Computed values

Formula, Functional, Remark, Result
CsPbCl3(110) grown on GeSe(001), r2SCAN+rVV10 with HSE06 band edges, -, VBM of CsPbCl3 relative to GeSe -0.74 eV
PbTi3O7(100) grown on Ta3N5(001), r2SCAN+rVV10 with HSE06 band edges, -, VBM of PbTi3O7 relative to Ta3N5 -1.85 eV; CBM of PbTi3O7 relative to Ta3N5 -0.797 eV
RbLuSe2(0001) grown on BaPdS2(010), r2SCAN+rVV10 with HSE06 band edges, -, VBM of RbLuSe2 relative to BaPdS2 0.86 eV; CBM of RbLuSe2 relative to BaPdS2 2.31 eV
Fm-3m SrF2(111) on R-3c Al2O3(0001), r2SCAN+rVV10 with HSE06 band edges, -, VBM of SrF2 relative to Al2O3 -2.11 eV; CBM of SrF2 relative to Al2O3 -1.24 eV
C2/c Ta2O5(100) on Cmc21 Gd3GaO6(110), r2SCAN+rVV10 with HSE06 band edges, 4f levels left out, VBM of Ta2O5 relative to Gd3GaO6 -1.25 eV; CBM of Ta2O5 relative to Gd3GaO6 -1.89 eV
KDyS2(10-14) grown on GaAs(110), r2SCAN+rVV10 with HSE06 band edges, 4f levels left out, VBM of KDyS2 relative to GaAs -1.50 eV; CBM of KDyS2 relative to GaAs 0.359 eV
Fm-3m KBr(100) on Ibam Na3AgO2(001), r2SCAN+rVV10 with HSE06 band edges, -, VBM of KBr relative to Na3AgO2 -3.07 eV; CBM of KBr relative to Na3AgO2 0.156 eV
LaCuO2(01-12) grown on GaSb(100), r2SCAN+rVV10 with HSE06 band edges, -, VBM of LaCuO2 relative to GaSb -2.51 eV; CBM of LaCuO2 relative to GaSb 0.69 eV
SnS2(0001) grown on InGaSb2(112) [zincblende (110)], r2SCAN+rVV10 with HSE06 band edges, -, VBM of SnS2 relative to InGaSb2 -2.30 eV; CBM of SnS2 relative to InGaSb2 -0.128 eV
Si2N2O(110) grown on 4H SiC(11-20), r2SCAN+rVV10 with HSE06 band edges, -, VBM of Si2N2O relative to SiC -1.95 eV; CBM of Si2N2O relative to SiC 1.56 eV
"CuBr(110) grown on Ga2AsP(112) [zincblende (110)], coincidence cell 2", HSE06, not checked against measurements, VBM of CuBr relative to Ga2AsP -0.30 eV; CBM of CuBr relative to Ga2AsP 0.12 eV
Si(110) grown on TlErS2(0001), r2SCAN+rVV10 with HSE06 band edges, 4f levels left out, VBM of Si relative to TlErS2 -0.423 eV; CBM of Si relative to TlErS2 -1.12 eV
Cc Cu2SnS3(010) on F-43m AlSb(110), r2SCAN+rVV10 with HSE06 band edges, -, VBM of Cu2SnS3 relative to AlSb 0.17 eV; CBM of Cu2SnS3 relative to AlSb -0.78 eV
"I-42d AgAlSe2(110) on I-42d AgInS2(110), fit 3", r2SCAN+rVV10 with HSE06 band edges, this method missed its lab check, VBM of AgAlSe2 relative to AgInS2 0.12 eV; CBM of AgAlSe2 relative to AgInS2 0.98 eV
RbPrSe2(10-11) grown on KDyS2(10-14), r2SCAN+rVV10 with HSE06 band edges, 4f levels left out, VBM of RbPrSe2 relative to KDyS2 0.296 eV; CBM of RbPrSe2 relative to KDyS2 -0.351 eV
GaTe(20-1) grown on CaCd2Sb2(0001), r2SCAN+rVV10 with HSE06 band edges, -, VBM of GaTe relative to CaCd2Sb2 -1.41 eV; CBM of GaTe relative to CaCd2Sb2 -0.34 eV
Sr2Si(100) grown on cubic HfO2(111), r2SCAN+rVV10 with HSE06 band edges, -, VBM of Sr2Si relative to HfO2 4.75 eV; CBM of Sr2Si relative to HfO2 0.11 eV
"InAs(110) grown on InGaSb2(100) [zincblende (110)], coincidence cell 3", r2SCAN+rVV10, this method missed its lab check, VBM of InAs relative to InGaSb2 -0.66 eV; CBM of InAs relative to InGaSb2 -0.49 eV
I4/mmm SrO2(001) on P-4m2 InGaP2(001) [zincblende (100)], r2SCAN+rVV10 with HSE06 band edges, -, VBM of SrO2 relative to InGaP2 -1.91 eV; CBM of SrO2 relative to InGaP2 1.02 eV
F-43m GaSb(100) on Pnma CuSbS2(001), r2SCAN+rVV10 with HSE06 band edges, -, VBM of GaSb relative to CuSbS2 1.08 eV; CBM of GaSb relative to CuSbS2 0.05 eV
TiO2(110) (P42/mnm) grown on BAs(111)B, r2SCAN+rVV10 with HSE06 band edges, -, VBM of TiO2 relative to BAs -2.87 eV; CBM of TiO2 relative to BAs -1.25 eV
"RbDyS2(11-20) grown on Si(111), coincidence cell 2", r2SCAN+rVV10 with HSE06 band edges, 4f levels left out, VBM of RbDyS2 relative to Si -2.08 eV; CBM of RbDyS2 relative to Si -0.0528 eV
Pm-3m KMnF3(100) on Pm-3m BaSnO3(100), r2SCAN+rVV10 with HSE06 band edges, -, VBM of KMnF3 relative to BaSnO3 0.608 eV; CBM of KMnF3 relative to BaSnO3 3.10 eV
"I-42d CdGeAs2(101) on I-42d AgInSe2(101), fit 2", HSE06, this method missed its lab check, VBM of CdGeAs2 relative to AgInSe2 0.91 eV; CBM of CdGeAs2 relative to AgInSe2 0.48 eV